{"formula": "TiBa2LiN3", "sg": "P4/nmm", "xc": "DFT (r2SCAN)", "volume of the conventional unit cell [Å³]": 231.1, "number of formula units Z": 2}
{"formula": "SrTeO4 (strontium tellurate)", "sg": "Pbcn", "xc": "r²SCAN+rVV10", "unit cell volume (Z = 4) [Å³]": 365.0, "volume per atom [Å³]": 15.21}
{"formula": "Sr4HfZr3O12", "sg": "P4/m", "xc": "DFT (PBE)", "cell volume (20 atoms) [Å³]": 282.6}
{"formula": "SiSe2", "sg": "P-3m1", "xc": "PBE+D3(BJ)", "cell volume [Å³]": 62.81, "number of formula units Z": 1}